First-principles data

Q: What does r2SCAN+U give for BiFe3O12Te3 (space group No. 161)?
A: The net magnetic moment is 0.00 μB/formula unit.

Task: estimate the PBE result for ReTeS (space group No. 216).
Answer: magnetic moment per formula unit 0.00 μB

Task: estimate the r2SCAN+D4 result for CdS2 (space group P63/mmc).
Answer: magnetic moment 0.00 μB/formula unit

Task: estimate the r2SCAN+rVV10 result for MgK2I4 (space group No. 4).
Answer: net magnetic moment 0.00 μB/formula unit

Q: What does r2SCAN give for Mo4V3Sr3S14F3 (space group No. 174)?
A: The total magnetic moment per formula unit is 0.00 μB.

Task: estimate the r2SCAN+rVV10 result for Mn5Cd8I26 (space group No. 2) (remark: the magnetic order is undecided).
Answer: magnetic moment per formula unit 5.00 μB

Task: estimate the r2SCAN result for Ca3Na2Si3O10 (space group No. 15).
Answer: magnetic moment 0.00 μB per formula unit

Q: What does r2SCAN+rVV10 give for NbZr2Te6 (space group No. 12)?
A: The net magnetic moment is 0.00 μB per formula unit.

Q: What does PBEsol give for PtFeMn (space group No. 8)?
A: The total magnetic moment per formula unit is 0.00 μB.

Q: What does r2SCAN give for Ni2MnTa3Si3 (space group No. 38) (remark: the magnetic order is undecided)?
A: The magnetic moment is 1.7 μB per formula unit.

Task: estimate the r2SCAN result for Sr2GeSe4 (space group No. 62).
Answer: net moment per formula unit 0.00 μB

Q: What does MS2 give for C14 Laves phase Fe2Nb?
A: The total spin moment is 2.66 μB per formula unit.

Q: What does r2SCAN+rVV10 give for Sc2AlSi2 (space group P4/mbm)?
A: The total magnetic moment is 0.00 μB/formula unit.

Task: estimate the r2SCAN result for strontium lutetium oxide (space group No. 62).
Answer: magnetic moment per formula unit 0.00 μB

Q: What does r2SCAN+rVV10 give for Cu2ZnGeTe2S2 (space group Pmn21)?
A: The total magnetic moment is 0.00 μB per formula unit.

Task: estimate the r2SCAN result for AgErTe2 (space group No. 113) (remark: other calculations of this phase find no net moment).
Answer: total magnetic moment 2.99 μB per formula unit